Simulation summary

[HISS] HgIn4As4S (R3m, No. 160): unit cell volume (hexagonal axes, Z = 3) = 823.7 Å³, volume per atom = 27.46 Å³
[r²SCAN+rVV10] SrSn2 (P6_3/mmc, No. 194): volume of the conventional unit cell (Z = 2) = 199.1 Å³
[EAM (force field)] PtAg2Cu3 (Pmmm, No. 47): conventional cell volume (Z = 1) = 84.96 Å³
[GGA-PBEsol] hexagonal NaW3O9 (P6/mmm, No. 191): unit-cell volume (Z = 1) = 179.8 Å³, volume per atom = 13.83 Å³
[r²SCAN] Mg4(CN2)N2 (P2/m): cell volume = 131.3 Å³, number of atoms in the cell = 9, volume per atom = 14.59 Å³
[GGA-PBE] Li2PdO2 (C2/c): unit cell volume = 217.2 Å³, number of formula units Z = 4
[PBE+U] Lu2Mn3Sb3O14 (C2/m): unit-cell volume = 539.0 Å³, number of atoms in the cell = 44
[GGA-PBE] ZrP2S6 (P42/m): cell volume (Z = 2) = 455.2 Å³